Calculated properties

At the DFT (LDA) level, FeLiNO4 (Pnma, #62) (remark: not the ground state) shows a total magnetic moment per formula unit of 4.00 μB.